First-principles data

Task: estimate the evGW0 result for In3AlAs4 (P-43m).
Answer: calculated bandgap 1.16 eV